Calculated properties

Formula  Symmetry  Theory  Result
Zr<sub>12</sub>AlSn<sub>3</sub>  P4/mmm  r2SCAN  E_above_hull 32 meV/atom; atomisation energy per atom 5.47 eV/atom; density of states at the Fermi energy 0.85 per eV per atom; unenhanced Sommerfeld coefficient γ 31.8 mJ/(mol K²); ρ 6.98 g/cc; E<sub>form</sub> (SOC) -0.371 eV/atom
La2Pd4SbAs3  P-4m2  r2SCAN  E_above_hull 47 meV/atom; atomisation energy per atom 4.51 eV/atom; density of states at the Fermi energy 0.45 per eV per atom; unenhanced Sommerfeld coefficient γ 10.6 mJ/(mol K²); ρ 8.49 g/cc; E<sub>form</sub> (SOC) -0.962 eV/atom
La<sub>2</sub>Pd<sub>4</sub>InSi<sub>3</sub>  P-4m2  r2SCAN  E_above_hull 38 meV/atom; atomisation energy per atom 4.95 eV/atom; density of states at the Fermi energy 0.54 per eV per atom; unenhanced Sommerfeld coefficient γ 12.8 mJ/(mol K²); ρ 7.74 g/cc
HfZr<sub>2</sub>Co<sub>4</sub>As<sub>4</sub>  Pm  r2SCAN  E_above_hull 81 meV/atom; atomisation energy per atom 5.04 eV/atom; density of states at the Fermi energy 0.37 per eV per atom; unenhanced Sommerfeld coefficient γ 9.7 mJ/(mol K²); ρ 8.50 g/cc; E<sub>form</sub> (SOC) -0.666 eV/atom
Sc<sub>2</sub>FeAl<sub>4</sub>Si<sub>2</sub>  I4/mmm  r2SCAN  E_above_hull 31 meV/atom; atomisation energy per atom 4.53 eV/atom; density of states at the Fermi energy 0.39 per eV per atom; unenhanced Sommerfeld coefficient γ 8.28 mJ/(mol K²); ρ 3.44 g/cc
TaMnRuAl  F-43m  r2SCAN  E_above_hull 94 meV/atom; atomisation energy per atom 5.71 eV/atom; density of states at the Fermi energy 0.50 per eV per atom; unenhanced Sommerfeld coefficient γ 4.72 mJ/(mol K²); ρ 10.75 g/cc; E<sub>form</sub> (SOC) -0.447 eV/atom
Mn<sub>2</sub>Pd<sub>2</sub>PtAu<sub>2</sub>  C2/m  r2SCAN  E_above_hull 55 meV/atom; atomisation energy per atom 4.29 eV/atom; density of states at the Fermi energy 0.35 per eV per atom; unenhanced Sommerfeld coefficient γ 5.81 mJ/(mol K²); ρ 13.81 g/cc; E<sub>form</sub> (SOC) -0.404 eV/atom
Ca6PdSi2  P-62m  r2SCAN  E_above_hull 105 meV/atom; atomisation energy per atom 3.32 eV/atom; density of states at the Fermi energy 0.72 per eV per atom; unenhanced Sommerfeld coefficient γ 15.21 mJ/(mol K²); ρ 2.70 g/cc
Ca<sub>2</sub>Ir<sub>3</sub>ZnAl<sub>4</sub>  P-4m2  r2SCAN  E_above_hull 96 meV/atom; atomisation energy per atom 4.83 eV/atom; density of states at the Fermi energy 0.45 per eV per atom; unenhanced Sommerfeld coefficient γ 10.6 mJ/(mol K²); ρ 7.59 g/cc; E<sub>form</sub> (SOC) -0.675 eV/atom
Cu<sub>3</sub>ZrSe<sub>4</sub>  P-43m  r2SCAN  E_above_hull 88 meV/atom; atomisation energy per atom 4.06 eV/atom; density of states at the Fermi energy 1.00 per eV per atom; unenhanced Sommerfeld coefficient γ 18.88 mJ/(mol K²); ρ 5.35 g/cc
Hf<sub>4</sub>FeZn<sub>3</sub>  P4/mmm  r2SCAN  E_above_hull 17 meV/atom; atomisation energy per atom 4.54 eV/atom; density of states at the Fermi energy 0.45 per eV per atom; unenhanced Sommerfeld coefficient γ 8.40 mJ/(mol K²); ρ 11.63 g/cc; E<sub>form</sub> (SOC) -0.226 eV/atom
Hf<sub>2</sub>CAs  R3m  r2SCAN  E_above_hull 82 meV/atom; atomisation energy per atom 6.84 eV/atom; density of states at the Fermi energy 0.46 per eV per atom; unenhanced Sommerfeld coefficient γ 4.40 mJ/(mol K²); ρ 11.62 g/cc; E<sub>form</sub> (SOC) -1.041 eV/atom
ScAgAl  P-62m  r2SCAN  E_above_hull 31 meV/atom; atomisation energy per atom 3.88 eV/atom; density of states at the Fermi energy 0.33 per eV per atom; unenhanced Sommerfeld coefficient γ 2.31 mJ/(mol K²); ρ 5.34 g/cc
LaAgIn<sub>2</sub>  I4/mmm  r2SCAN  E_above_hull 38 meV/atom; atomisation energy per atom 3.38 eV/atom; density of states at the Fermi energy 0.44 per eV per atom; unenhanced Sommerfeld coefficient γ 4.16 mJ/(mol K²); ρ 7.75 g/cc
La2Ni2Te  P-6m2  r²SCAN+rVV10  E_above_hull 55 meV/atom; atomisation energy per atom 5.00 eV/atom; density of states at the Fermi energy 0.96 per eV per atom; unenhanced Sommerfeld coefficient γ 11.35 mJ/(mol K²); ρ 6.97 g/cc; E<sub>form</sub> (SOC) -0.847 eV/atom
Fe<sub>3</sub>ZnGe  R-3m  r2SCAN  E_above_hull 144 meV/atom; atomisation energy per atom 3.79 eV/atom; density of states at the Fermi energy 0.54 per eV per atom; unenhanced Sommerfeld coefficient γ 6.30 mJ/(mol K²); ρ 7.44 g/cc
ScCo<sub>2</sub>RuB  P4/mmm  r2SCAN  E_above_hull 100 meV/atom; atomisation energy per atom 5.53 eV/atom; density of states at the Fermi energy 0.40 per eV per atom; unenhanced Sommerfeld coefficient γ 4.70 mJ/(mol K²); ρ 7.41 g/cc
SrCu<sub>2</sub>P<sub>4</sub>  Fddd  r2SCAN  E_above_hull 0.0 meV/atom; atomisation energy per atom 3.85 eV/atom; density of states at the Fermi energy 0.12 per eV per atom; unenhanced Sommerfeld coefficient γ 2.03 mJ/(mol K²); ρ 4.44 g/cc
Ca<sub>2</sub>RuGe<sub>2</sub>  C2/m  r2SCAN  E_above_hull 36 meV/atom; atomisation energy per atom 4.27 eV/atom; density of states at the Fermi energy 0.54 per eV per atom; unenhanced Sommerfeld coefficient γ 6.35 mJ/(mol K²); ρ 5.01 g/cc
Mo<sub>2</sub>IrB<sub>2</sub>  Pnnm  r2SCAN  E_above_hull 43 meV/atom; atomisation energy per atom 6.58 eV/atom; density of states at the Fermi energy 0.47 per eV per atom; unenhanced Sommerfeld coefficient γ 5.55 mJ/(mol K²); ρ 12.04 g/cc; E<sub>form</sub> (SOC) -0.426 eV/atom
Ba<sub>5</sub>Ga<sub>2</sub>As<sub>6</sub>  Pbam  r²SCAN+rVV10  E_above_hull 57 meV/atom; atomisation energy per atom 3.85 eV/atom; density of states at the Fermi energy 0.05 per eV per atom; unenhanced Sommerfeld coefficient γ 1.4 mJ/(mol K²); ρ 5.29 g/cc
Au<sub>5</sub>Zn<sub>4</sub>Ge  P4/mmm  r2SCAN  E_above_hull 82 meV/atom; atomisation energy per atom 2.80 eV/atom; density of states at the Fermi energy 0.23 per eV per atom; unenhanced Sommerfeld coefficient γ 5.5 mJ/(mol K²); ρ 13.56 g/cc; E<sub>form</sub> (SOC) -0.115 eV/atom
W<sub>2</sub>Ir<sub>5</sub>Pd  Amm2  r2SCAN  E_above_hull 72 meV/atom; atomisation energy per atom 7.22 eV/atom; density of states at the Fermi energy 0.56 per eV per atom; unenhanced Sommerfeld coefficient γ 10.56 mJ/(mol K²); ρ 20.54 g/cc; E<sub>form</sub> (SOC) -0.253 eV/atom
Pt<sub>4</sub>Cu<sub>5</sub>Al  P-1  r2SCAN  E_above_hull 29 meV/atom; atomisation energy per atom 4.96 eV/atom; density of states at the Fermi energy 0.34 per eV per atom; unenhanced Sommerfeld coefficient γ 7.9 mJ/(mol K²); ρ 14.12 g/cc; E<sub>form</sub> (SOC) -0.359 eV/atom
Ni<sub>2</sub>Pt  Pnma  r2SCAN  E_above_hull 6 meV/atom; atomisation energy per atom 5.09 eV/atom; density of states at the Fermi energy 1.12 per eV per atom; unenhanced Sommerfeld coefficient γ 7.95 mJ/(mol K²); ρ 14.03 g/cc; E<sub>form</sub> (SOC) -0.093 eV/atom
Np<sub>2</sub>Pd<sub>2</sub>In  P4/mbm  r2SCAN  E_above_hull 0.0 meV/atom; atomisation energy per atom 4.55 eV/atom; density of states at the Fermi energy 0.54 per eV per atom; unenhanced Sommerfeld coefficient γ 6.40 mJ/(mol K²); ρ 11.53 g/cc; E<sub>form</sub> (SOC) -0.631 eV/atom
Ca<sub>5</sub>Ir  Pnma  r2SCAN  E_above_hull 0.0 meV/atom; atomisation energy per atom 3.16 eV/atom; density of states at the Fermi energy 0.62 per eV per atom; unenhanced Sommerfeld coefficient γ 8.82 mJ/(mol K²); ρ 3.19 g/cc; E<sub>form</sub> (SOC) -0.220 eV/atom
Mo3Zn2N  P4132  r2SCAN  E_above_hull 33 meV/atom; atomisation energy per atom 4.31 eV/atom; density of states at the Fermi energy 0.54 per eV per atom; unenhanced Sommerfeld coefficient γ 7.56 mJ/(mol K²); ρ 9.26 g/cc
Y2Ni3RuGa4  P-4m2  r2SCAN  E_above_hull 9 meV/atom; atomisation energy per atom 4.57 eV/atom; density of states at the Fermi energy 0.49 per eV per atom; unenhanced Sommerfeld coefficient γ 11.6 mJ/(mol K²); ρ 7.43 g/cc
Co3Ni  P63/mmc  r2SCAN  E_above_hull 0.0 meV/atom; atomisation energy per atom 4.73 eV/atom; density of states at the Fermi energy 0.50 per eV per atom; unenhanced Sommerfeld coefficient γ 4.68 mJ/(mol K²); ρ 9.22 g/cc
Sr<sub>3</sub>Mn<sub>2</sub>WO<sub>9</sub>  P-3m1  r²SCAN+U  E_above_hull 0.0 meV/atom; density of states at the Fermi energy 0.02 per eV per atom; unenhanced Sommerfeld coefficient γ 0.9 mJ/(mol K²); ρ 6.33 g/cc; DOS at the Fermi level (SOC included) 0.03 per eV per atom
La<sub>5</sub>Mg<sub>8</sub>Si<sub>8</sub>  C2/m  r2SCAN  E_above_hull 13 meV/atom; atomisation energy per atom 3.90 eV/atom; density of states at the Fermi energy 0.25 per eV per atom; unenhanced Sommerfeld coefficient γ 12.6 mJ/(mol K²); ρ 3.70 g/cc